Computed values

Co₂GaGe (Fm3̄m, No. 225) by WC → formation energy from the elements -0.22 eV atom⁻¹
Sr₃Sn₂Bi₄ (C2/c, No. 15) by r2SCAN+rVV10 → formation energy from the elements -0.62 eV atom⁻¹
ordered MnIn₀.₅Al₀.₅ (P4/mmm, No. 123) by HSE06 (remark: doubtful) → formation energy from the elements -0.04 eV atom⁻¹
Cs3NaSi4 (Cmcm) by r²SCAN → formation energy from the elements -0.14 eV atom⁻¹
SrYCuSe₃ (Cmcm, No. 63) by r²SCAN → formation energy from the elements -1.80 eV atom⁻¹
CuInGeS4 (I-4) by r²SCAN → formation energy from the elements -0.55 eV atom⁻¹
Mg4Pd3Cd (R-3m) by optPBE-vdW → formation energy from the elements -0.58 eV atom⁻¹
MgCdCu2O4 (Cmmm) by LDA (remark: doubtful: it includes the strain energy of another functional's geometry) → formation energy from the elements -1.26 eV atom⁻¹
Nd3Pd6Sb5 (Pmmn) by r²SCAN → formation energy from the elements -0.95 eV atom⁻¹
CsBaSb (P63/mmc) by TPSS → formation energy from the elements -0.82 eV atom⁻¹
Mg₆IrIn₂ (Immm, No. 71) by r²SCAN → formation energy from the elements -0.13 eV atom⁻¹
Li₂WO₃(TeO₃) (P2₁/c, No. 14) by LDA → formation energy from the elements -2.15 eV atom⁻¹
CsIn₂TiCl₆ (C2/m, No. 12) by r2SCAN+U+rVV10 → formation energy from the elements -1.60 eV atom⁻¹
orthorhombic LaLuO₃ by r²SCAN → formation energy from the elements -3.78 eV atom⁻¹
vaterite-type GdBO₃ (C2/c, No. 15) by r²SCAN → formation energy from the elements -3.31 eV atom⁻¹
BaFeF₄ (Cmc2₁, No. 36) by PBE+U → formation energy from the elements -3.40 eV atom⁻¹
Ta2CN (P-6m2) by PET-OMAD-S (machine-learned potential) → formation energy from the elements -0.85 eV atom⁻¹
Rb₂AgPu₃O₁₂ (R3̄m, No. 166) by r²SCAN → formation energy from the elements -2.17 eV atom⁻¹
ordered Mg₀.₅Cd₀.₅Y₃Al₂ (P4/mmm, No. 123) by r²SCAN → formation energy from the elements -0.41 eV atom⁻¹
YCdCu (I4mm, No. 107) by HSE06 → formation energy from the elements -0.20 eV atom⁻¹
LaAg₃Al₂ (P6/mmm, No. 191) by HSE06 → formation energy from the elements -0.29 eV atom⁻¹
Ni3Cu (P63/mmc) by r²SCAN → formation energy from the elements 0.07 eV atom⁻¹
CsB₃O₅ (P2₁2₁2₁, No. 19) by vdW-DF3-opt2 → formation energy from the elements -2.56 eV atom⁻¹
YMg₄Ga₂ (P4₂/mnm, No. 136) by r²SCAN → formation energy from the elements -0.28 eV atom⁻¹
rhombohedral Ge₄Sb₂Te₇ by r2SCAN+rVV10 → formation energy from the elements -0.07 eV atom⁻¹; vs measured: formation enthalpy -134.9 kJ/mol, or -0.10755 eV/atom (layered tetradymite-like, 298 K, silver-saturated, extrapolated from 455-505 K, EMF of galvanic cells)
ordered Sn₀.₅Ge₀.₂₅Si₀.₂₅As (I4̄2m, No. 121) by HSE06 → formation energy from the elements 0.19 eV atom⁻¹
Hf2Ni2Cu (Immm) by r²SCAN → formation energy from the elements -0.37 eV atom⁻¹
BaPtSi3 (I4mm) by TM → formation energy from the elements -0.68 eV atom⁻¹
PbMnF₆ (R3̄, No. 148) by BEEF-vdW (remark: doubtful: it includes the strain energy of another functional's geometry) → formation energy from the elements -2.51 eV atom⁻¹
m = 4 monophosphate tungsten bronze W₂O₄(PO₄) by r2SCAN+U → formation energy from the elements -2.29 eV atom⁻¹
Cs2H4AsP (Imm2) by r2SCAN-L → formation energy from the elements -0.36 eV atom⁻¹
Y₂Re₂CSi₂ (C2/m, No. 12) by PET-OMat-S (machine-learned potential) → formation energy from the elements -0.65 eV atom⁻¹